InGaAl4Sb2As4 (space group C2/m)
functional: PET-OMat-S (machine-learned potential)
volume of the unit cell: 520.8 Å³
number of atoms in the cell: 24
volume per atom: 21.70 Å³

tetragonal BiCa2SbSeSr2 (space group I4mm)
functional: r2SCAN
volume of the unit cell (Z = 2): 496.6 Å³

orthorhombic As4Ga3In (space group Amm2)
functional: PBEsol
volume of the unit cell: 384.6 Å³
number of formula units Z: 2

hexagonal GaTa2V3 (space group P63/mmc)
functional: r2SCAN
volume of the unit cell: 178.7 Å³
number of atoms in the cell: 12